First-principles data

formula  symmetry  case  theory  remark  result
cubic BaVO3  -  -  hybrid DFT (HSE06)  -  computed smallest direct band-gap energy E_g,dir 1.81 eV
SrYAgSe3  P21/m, monoclinic  at 300 K  r²SCAN+rVV10  -  size of cubic forces relative to harmonic forces in per cent for classical thermal motion 20; percent 4-phonon contribution to τ⁻¹ of heat-carrying phonons 10; percent of lattice heat conduction due to interband phonon tunneling 12
chalcopyrite AgGaS2  I-42d  Co on Ga's site  DD-RSH-CAM  -  (0/-) charge transition level above the VBM 0.15 eV; (0/-) charge transition level below the CBM 2.64 eV
KRhBr4  C2/c, monoclinic  -  r²SCAN+rVV10  -  formation energy -0.98 eV per atom
cubic ScN(100) with a cubic TiN(100) overlayer  -  -  r²SCAN+rVV10  -  minimum atom–atom distance between film and substrate 1.95 angstrom; interfacial dipole shift -0.286 eV
Ba3Mg4O7  Immm, orthorhombic  -  MACE-MPA-0 (machine-learned potential)  doubtful: it relaxed to a cell whose proportions differ from the given one's by over 8%  lowest q = 0 optical phonon frequency ν_opt (minus sign if imaginary) -312.3 1/cm
BaCoTeO6  C2, monoclinic  -  r²SCAN+U  -  shear modulus 45.7 GPa; Young's modulus E 120 GPa; transverse contraction ratio 0.31; crystal density 5.38 g cm⁻³; bulk modulus 99.4 GPa; elastic anisotropy index Aᵁ 1.2
Ti2Ir2BiAs  Pm, monoclinic  arsenic-site tellurium, site 1b at 0.62 0.5 0.39  hybrid DFT (HSE06)  further charges may be stable  (+/0) charge transition level above the VBM 1.07 eV; (+/0) charge transition level below the CBM 0.17 eV
ZrTiZn10  C2/m  -  WC  -  density of electronic states g(E) within roughly 0.4 eV on either side of the Fermi level 0.427 states/eV per atom
YPd2Cu  I4/mmm, tetragonal  -  DFT (r2SCAN)  -  V_zz(Y) -3.60 ×10²¹ V/m²; EFG asymmetry parameter η at the Y site 0.00; V_zz(Pd) 9.99 ×10²¹ V/m²; EFG asymmetry parameter η at the Pd site 0.00; magnitude of the Pd quadrupole coupling constant 160 MHz; frequency of the uppermost Pd NQR line 47.9 MHz
V3W2Si3  Ibam, orthorhombic  -  DFT (r2SCAN)  -  N(E_F) 0.65 per eV per atom
BiAsSe3  R3m, rhombohedral  at 2 GPa  HSE06+D3(BJ)  -  atomic volume 23.4 Å3/atom
ScZrNi4B4C2  P4/mmm, tetragonal  (110) facet, no spin  DFT (r2SCAN)  -  surface energy σ 2.00 J/m^2
Ti4WIr3  I4/mmm, tetragonal  -  DFT (r2SCAN)  -  λ_ep 0.46; relative contribution of the three lowest phonon branches to λ 41 %; superconducting critical temperature T_c 0.61 K; anisotropic superconducting transition temperature 0.77 K; superconducting transition temperature from the McMillan formula 0.73 K; Allen–Dynes T_c 0.74 K
Sr3Pd6Sb5  Pmmn  -  DFT (r2SCAN)  -  atomic volume 23.1 Å3/atom
MoNiPdPt  P4mm  -  DFT (r2SCAN)  -  N(E_F) 0.71 per eV per atom
Ca2MgTcO6  P21/c, monoclinic  -  DFT (r2SCAN)  -  N(E_F) 0.16 per eV per atom
ZnS  P3m1, trigonal  at 600 K  DFT (r2SCAN)  -  median mean free path of heat-carrying phonons 120 nm; median group velocity v_g of the heat carriers 2.5 km/s; median phonon scattering time for heat-carrying modes 36 ps
PtSeS on PtS2  -  -  r²SCAN+rVV10  -  binding energy per unit area 14.89 meV Å⁻²; interlayer distance d 3.296 angstrom; dipole-induced potential step at the interface 0.026 eV
MoTe2O7  P21/c, monoclinic  -  DFT (r2SCAN)  -  crystal density 5.13 g cm⁻³; energy relative to competing phases -9 meV per atom; crystal binding energy relative to isolated atoms 4.48 eV per atom
Nb10Si6C  P-31m, trigonal  (0001) facet, Nb3Si3-terminated, with Nb2C beneath  DFT (r2SCAN)  -  WF 4.29 eV
AgZn2GaO4  I-42m, tetragonal  zinc vacancy  hybrid DFT (HSE06)  further charges may be stable  (0/-) charge transition level above the VBM 0.93 eV; (0/-) charge transition level below the CBM 0.71 eV; (-/2-) charge transition level above the VBM 1.30 eV; (-/2-) charge transition level below the CBM 0.34 eV
HfSi2C3  Imm2, orthorhombic  -  DFT (r2SCAN)  -  atomic volume 12.0 Å3/atom
ordered AlSe0.5S0.5  R3m, rhombohedral  -  PET-OMat-S+D3(BJ) (machine-learned potential)  without LO-TO splitting  highest optical phonon frequency at Γ 473 1/cm